{"compound": "Be₂GeON₂", "space_group": "#9", "method": "r2SCAN meta-GGA", "volume [Å³ per atom]": 8.5}
{"compound": "K₃Cs₅S₂Se₂", "space_group": "#8", "system": "-2.4% uniaxial strain along [100]", "method": "r2SCAN meta-GGA", "lowest optical phonon at the zone centre (negative if imaginary) [cm⁻¹]": 31.92, "mean electronic relative permittivity": 3.219, "long-wavelength refractive index (mean over directions)": 1.794}
{"compound": "ZrCrAs", "space_group": "P-62m", "method": "r2SCAN meta-GGA", "mean interband ε2 from 800 to 2500 nm": 30}
{"compound": "InCu₅Y₁₂", "space_group": "#71", "method": "r2SCAN meta-GGA", "electrons per atom (filled shells, In 5p)": 2.8, "band centre from the Fermi level (filled shells, In 5p) [eV]": -1.55}
{"compound": "copper", "expt.": "shear modulus = 44 GPa (fcc), Young's modulus = 120 GPa (293 K, soft), Poisson's ratio = 0.343 (rolled), density = 8960 kg/m³ (at STP), bulk modulus = 142 GPa (0 K)", "method": "r2SCAN meta-GGA", "shear modulus [GPa]": 57.5, "Young's modulus [GPa]": 154, "Poisson ratio": 0.34, "density [g/cm³]": 9.22, "hydrostatic bulk modulus [GPa]": 163, "universal anisotropy index": 1.8}
{"compound": "Sb₃O₄F", "space_group": "#9", "method": "r2SCAN meta-GGA", "field gradient Vzz (F) [×10²¹ V/m²]": 9.40, "field gradient's asymmetry (F)": 0.16}
{"compound": "ZnPd₁₂Hf₃", "space_group": "#123", "method": "r2SCAN meta-GGA", "shear modulus [GPa]": 79.2, "Young's modulus [GPa]": 208, "Poisson ratio": 0.31, "density [g/cm³]": 12.6, "hydrostatic bulk modulus [GPa]": 184, "universal anisotropy index": 0.50}
{"compound": "Ga₉ZrSc₂", "space_group": "#123", "method": "r2SCAN meta-GGA", "volume [Å³ per atom]": 16.9}
{"compound": "Yb2Ni7", "space_group": "R-3m", "method": "r2SCAN meta-GGA", "volume [Å³ per atom]": 13.6}
{"compound": "Mn2FeC6As6", "space_group": "P-31m", "method": "mBEEF", "magnetic moment [μB per atom]": 0.67}
{"compound": "V2GaC", "space_group": "R3m", "method": "r2SCAN meta-GGA", "elastic constant (C11) [GPa]": 360, "elastic constant (C12) [GPa]": 82.2, "elastic constant (C13) [GPa]": 118, "elastic constant (C33) [GPa]": 346, "elastic constant (C44) [GPa]": 143, "elastic constant (C14) [GPa]": -19.3}
{"compound": "GaAgCa₂F₈", "space_group": "#65", "method": "r2SCAN meta-GGA", "bulk over shear modulus": 3.67, "longitudinal sound speed [km/s]": 5.12, "transverse sound speed [km/s]": 2.29, "mean sound speed [km/s]": 2.58, "Debye temperature [K]": 314, "minimum lattice thermal conductivity [W/(m K)]": 0.90}